DFT-r2SCAN run on CoNi4Si10 (space group #87) finished: unit-cell volume = 382.9 Å³, number of atoms in the cell = 30